Computed values

Compound	Symmetry	System	Theory	Remark	Result
K2ZnBr4	P21/m	-	r²SCAN+rVV10	-	D_calc 3.44 g cm⁻³; energy above the convex hull of competing phases -17 meV per atom; cohesive energy (E_coh) 2.95 eV/atom
PbIn2ThTe4	P2/m	-	r²SCAN+rVV10	-	effective mass of electrons 0.98 m_e
Na₂CuMnS₄	C2	-	r²SCAN	-	magnetic moment on the copper atom -0.22 μB; magnetic moment on the manganese atom 2.42 μB
Na₂LiCrCl₆	R3	-	HSE	-	maximum absolute site-projected moment within Cr spheres 2.78 μB
Hg2Co12Si16O41Cl8	Cm	-	r²SCAN+U+rVV10	-	formation enthalpy -2.3 eV/atom
RaCe₂MnS₅	I4/mcm	-	r²SCAN	-	net magnetization 0.2 μ_B/atom
AlTiN₂	P4/mmm	isolated Si impurity	r²SCAN	it replaces Ti	solution energy E_sol at solute saturation 1.25 eV; ΔV -3.9 Å³ per solute atom
Mn₂N	P4₂/mnm	-	r²SCAN	-	density of states at the Fermi energy 0.29 per eV per atom